First-principles data

| Formula | Space group | Method | Result |
|---|---|---|---|
| Ga4AlP5 | R3m | DFT-PBEsol | volume of the unit cell (hexagonal axes) 604.8 Å³; number of formula units Z 3 |
| cubic Pb2Ni2O7 | Fd-3m | DFT (r2SCAN) | volume of the unit cell (88 atoms) 964.5 Å³; volume per atom 10.96 Å³ |
| quadruple perovskite SrCu3Ru4O12 | - | SevenNet-l3i5 (machine-learned potential) | volume of the unit cell (Z = 2) 425.2 Å³; volume per atom 10.63 Å³ |
| cubic Nb2CN | Fd-3m | PET-OMat-S (machine-learned potential) | volume of the unit cell 724.8 Å³; number of formula units Z 16; volume per atom 11.33 Å³ |
| rhombohedral PdHfO3 | R-3 | PET-OMat-S (machine-learned potential) | volume of the unit cell (hexagonal axes, 30 atoms) 384.8 Å³ |
| rhombohedral Si7C5Ge2 | R3m | GFN1-xTB (tight binding) | volume of the unit cell (hexagonal axes) 621.3 Å³; number of atoms in the cell 42 |
| orthorhombic CrAl | Cmcm | PET-OMat-S (machine-learned potential) | volume of the unit cell 108.6 Å³; number of atoms in the cell 8 |
| cubic RuCu2Ag | F-43m | HSEsol | volume of the unit cell 221.6 Å³; number of atoms in the cell 16 |
| D022 NbAl3 | - | vdW-DF3-opt2 | volume of the unit cell 126.6 Å³; number of atoms in the cell 8 |
| NaCl-type CdSe | - | DFT-PBEsol | volume of the unit cell 177.6 Å³; number of atoms in the cell 8 |
| monoclinic Cs2Ga2SeTe3 | C2 | DFT (r2SCAN) | volume of the unit cell 614.2 Å³; number of formula units Z 2; volume per atom 38.39 Å³ |
| VNi6Ge6 | P6/mmm | DFT-PBEsol | volume of the unit cell (Z = 1) 164.8 Å³ |
| epsilon-CoSi | - | DFT-PBEsol | volume of the unit cell (8 atoms) 84.40 Å³ |
| orthorhombic Hf2WVO8 | Cmmm | CHGNet 0.3.0 (machine-learned potential) | volume of the unit cell (Z = 2) 292.2 Å³ |
| tetragonal Ta5O7 | I-4m2 | DFT (r2SCAN) | volume of the unit cell (Z = 2) 290.6 Å³ |
| monoclinic Sc7GaN8 | P2/m | DFT-PBE | volume of the unit cell (16 atoms) 181.5 Å³ |